Computed values

| formula | symmetry | case | theory | remark | result |
|---|---|---|---|---|---|
| Mg8Pd2Pt | C2/m | - | r2SCAN | - | mean Bader charge on magnesium atoms 1.46 e; mean Bader charge on palladium atoms -3.70 e; mean Bader charge on platinum atoms -4.30 e |
| Hf3Zr3P2As2 | Cm | - | MS0 | doubtful: it includes the strain energy of another functional's geometry | mixing energy relative to Hf3PAs and Zr3PAs in the Cmcm structure 0.890 meV/atom |
| trigonal MgVTeO6 | P-31c | - | r2SCAN | - | vanadium 3d occupation number per atom 2.9; occupied V 3d band centre relative to the VBM -3.65 eV; tellurium 5s occupation number per atom 0.7; occupied Te 5s band centre relative to the VBM -10.77 eV; tellurium 5p occupation number per atom 1.2; occupied Te 5p band centre relative to the VBM -6.95 eV |
| CaLaPd2P2 | P-3m1 | - | r2SCAN | - | (ρλ)_max (worst transport axis) 769 ×10⁻¹⁶ Ω m² |
| monoclinic Ca2Au3Si | Cm | - | r2SCAN | - | orbital-resolved DOS at E_F for Ca 3d (eV⁻¹ per Ca atom) 0.31; orbital-resolved DOS at E_F for Au 5d (eV⁻¹ per Au atom) 0.075; orbital-resolved DOS at E_F for Si 3p (eV⁻¹ per Si atom) 0.64 |
| Ga7BN8 | Cm | electrons | r²SCAN+SOC | - | S (300 K, doping 1e+18 cm⁻³) -305 uV/K; S (300 K, doping 1e+19 cm⁻³) -129 uV/K; S (300 K, doping 1e+20 cm⁻³) -35 uV/K |
| tetragonal LiHgPO4 | P-421m | - | r2SCAN | - | elastic stiffness constant C11 146 GPa; elastic stiffness constant C12 111 GPa; elastic stiffness constant C13 64.2 GPa; elastic stiffness constant C33 83.4 GPa; elastic stiffness constant C44 27.0 GPa; elastic stiffness constant C66 63.7 GPa |
| orthorhombic HgPdRh2O6 | Cmmm | - | r2SCAN | - | formation energy from the elements -0.76 eV/atom |
| tetragonal Ag2MnF6 | P42/mnm | - | r²SCAN+U | - | electron density-of-states effective mass 3.0 m_e; effective density of states in the conduction band at room temperature 1.3e+20 cm⁻³; energy separation to the next conduction band of the same spin 0.00 eV; opposite-spin CB edge relative to the overall CB minimum 1.28 eV; hole mass 10 m_e; hole DOS effective mass 19 m_e |
| K (110) (Im-3m) on Zn2PN3 (100) (Cmc21) | - | - | r²SCAN+rVV10 | - | shortest distance across the interface 2.62 Å; dipole-induced potential shift at the interface -1.15 eV |
| BaAgAs | P63/mmc | As vacancy, in the growth that favours it most | r²SCAN+rVV10 with HSE06 band edges | - | formation energy (charge +2, Fermi level at VBM) 2.17 eV; formation energy (charge +1, Fermi level at VBM) 1.65 eV |
| monoclinic Ca(N3)2·2H2O | P21/c | - | r²SCAN+rVV10 shifted to the HSE06 gap | - | computed absorption onset energy minus bandgap 0.14 eV; direct absorption onset at α = 10 μm⁻¹ 5.98 eV; α_dir(589 nm) 0.00 per μm; ideal solar cell efficiency for a 0.5 μm thick absorber with direct absorption only 0.0 % |
| tetragonal ordered CsCdAs0.5P0.5 | P4mm | - | r²SCAN+rVV10 | - | cesium 5p occupation number per atom 5.9; occupied Cs 5p band centre relative to the VBM -9.74 eV; cadmium 4d occupation number per atom 10; occupied Cd 4d band centre relative to the VBM -8.66 eV; arsenic 4s occupation number per atom 1.8; occupied As 4s band centre relative to the VBM -10.13 eV |
| tetragonal ordered Cd0.75Zn0.25Se | P-4m2 | - | PBEsol | - | harmonic average of the effective mass of holes over crystal directions 0.151 m_e; G_Hill 17.82 GPa; aggregate Young's modulus Y (VRH) 48.26 GPa; c11 83.64 GPa; c12 32.83 GPa |
| monoclinic InSnF7 | P21/c | - | r2SCAN | - | volume 13.3 Å^3/atom |
| trigonal Nb2W2RuC5 | P3m1 | - | PET-OMat-S (machine-learned potential) | - | c44 139.7 GPa; Poisson's ratio (Voigt–Reuss–Hill average) 0.270; longitudinal wave velocity of the polycrystalline aggregate 7.013 km/s; polycrystalline shear wave velocity 3.937 km/s; Debye temperature derived from elastic moduli 589.1 K |